{"formula": "Al2GeTe", "sg": "#122", "xc": "r2SCAN+rVV10", "average on-site force constant of Al [N/m]": 130, "average on-site force constant of Ge [N/m]": 172, "average on-site force constant of Te [N/m]": 113}
{"formula": "Sr4BiPO", "sg": "#107", "xc": "r2SCAN+rVV10", "average on-site force constant of Sr [N/m]": 80, "average on-site force constant of Bi [N/m]": 68, "average on-site force constant of P [N/m]": 61, "average on-site force constant of O [N/m]": 112}
{"formula": "MoFe2B4", "sg": "#71", "xc": "r2SCAN", "average on-site force constant of Mo [N/m]": 305, "average on-site force constant of Fe [N/m]": 204, "average on-site force constant of B [N/m]": 237}
{"formula": "MnGeS3", "sg": "P21/c", "xc": "r2SCAN+rVV10", "average on-site force constant of Mn [N/m]": 88, "average on-site force constant of Ge [N/m]": 266, "average on-site force constant of S [N/m]": 141}
{"formula": "CaHfSi2O7", "sg": "#5", "xc": "r2SCAN", "average on-site force constant of Ca [N/m]": 145, "average on-site force constant of Hf [N/m]": 408, "average on-site force constant of Si [N/m]": 726, "average on-site force constant of O [N/m]": 315}